{"formula": "SrYCd4", "sg": "I-4m2, #119", "xc": "SevenNet-0 (machine-learned potential)", "frequency of the lowest Γ-point optical mode (negative values denote imaginary frequencies) [cm⁻¹]": 18.80}
{"formula": "MgSe2", "sg": "Pnnm, #58", "xc": "HSE06 hybrid DFT", "frequency of the lowest Γ-point optical mode (negative values denote imaginary frequencies) [cm⁻¹]": 56.54}
{"formula": "VNb5N3", "sg": "Cm", "xc": "PET-OMat-S (machine-learned potential)", "frequency of the lowest Γ-point optical mode (negative values denote imaginary frequencies) [cm⁻¹]": 133.9}
{"formula": "Sc2ZnIn", "sg": "P4/mmm, #123", "xc": "DFT (PBEsol)", "frequency of the lowest Γ-point optical mode (negative values denote imaginary frequencies) [cm⁻¹]": 114.5}
{"formula": "Al3PAsSb", "sg": "Cm", "case": "+2.25% shear strain between [010] and [001]", "xc": "HSE06 hybrid DFT", "frequency of the lowest Γ-point optical mode (negative values denote imaginary frequencies) [cm⁻¹]": 54.60}
{"formula": "TiRhCuSn", "sg": "F-43m, #216", "xc": "vdW-DF2", "frequency of the lowest Γ-point optical mode (negative values denote imaginary frequencies) [cm⁻¹]": 93.29}
{"formula": "Sr2MgSb2", "sg": "Cmc21", "xc": "HSE06 hybrid DFT", "frequency of the lowest Γ-point optical mode (negative values denote imaginary frequencies) [cm⁻¹]": 59.87}
{"formula": "Fe3Zn2Sn", "sg": "P-3m1, #164", "xc": "PET-OMat-S (machine-learned potential)", "frequency of the lowest Γ-point optical mode (negative values denote imaginary frequencies) [cm⁻¹]": 58.79}